First-principles data

Task: estimate the r2SCAN meta-GGA result for cubic spinel ZIS.
Answer: unit cell volume 1205 Å³, number of formula units Z 8 and volume per atom 21.52 Å³

Q: What does r2SCAN meta-GGA give for Ti₆InSn (Pmm2, #25)?
A: The unit cell volume (Z = 1) is 143.7 Å³ and the volume per atom is 17.96 Å³.

Q: What does r2SCAN meta-GGA give for HfZr₃Re₆Zn₂ (P3m1, #156)?
A: The unit cell volume (24 atoms) is 410.6 Å³.

Q: What does DFT (PBEsol) give for Cd₂NF (I4₁/amd, #141)?
A: The unit cell volume is 234.3 Å³ and the number of atoms in the cell is 16.

Task: estimate the PET-OMat-S (machine-learned potential) result for Cd3ZnS2Se2 (P3m1).
Answer: unit cell volume 211.5 Å³ and number of formula units Z 1

Q: What does PET-OMAD-S (machine-learned potential) give for Sn₃C₂Ge (P3m1, #156)?
A: The unit cell volume is 116.5 Å³ and the number of atoms in the cell is 6.

Task: estimate the PET-OMat-S (machine-learned potential) result for Nb₂RhAl₃ (P6₃/mmc, #194).
Answer: unit cell volume (Z = 2) 188.3 Å³

Q: What does SG4 give for Cd₂HgSTe₂ (I4̄m2, #119)?
A: The unit cell volume is 371.1 Å³, the number of atoms in the cell is 12 and the volume per atom is 30.93 Å³.

Q: What does PET-OMAD-S (machine-learned potential) give for Al₂AsP (R3m, #160)?
A: The unit cell volume (hexagonal axes) is 259.6 Å³ and the number of formula units Z is 3.

Q: What does MACE-MPA-0 (machine-learned potential) give for Ca₃Bi₃As₂PSeS₂ (P1, #1)?
A: The unit cell volume is 317.7 Å³, the number of formula units Z is 1 and the volume per atom is 26.48 Å³.

Q: What does r2SCAN meta-GGA give for Ba₂InZrO₆ (P4/mmm, #123)?
A: The unit cell volume is 150.2 Å³ and the number of atoms in the cell is 10.

Task: estimate the r2SCAN+U result for Mn₂SnO₆ (Pnma, #62).
Answer: unit cell volume 400.7 Å³, number of formula units Z 4 and volume per atom 11.13 Å³